First-principles data

With r²SCAN+U+rVV10, we obtain for C$_5$H$_6$MnN$_2$O$_6$ (P2$_1$/c, monoclinic) a mean field temperature of 20 K, a Curie Weiss temperature of -23 K, a magnon bandwidth of 1.9 meV and a fastest magnon speed of 0.87 km/s.